Simulation summary

With r2SCAN+rVV10, we obtain for amorphous Al oxynitride with 39% N (remark: a learned potential made the glass; this method failed its lab check; its conductivities tend to be low) a Allen-Feldman thermal conductivity at 300 K of 1.53 W/(m K) and a thermal diffusivity at 300 K of 0.649 mm²/s.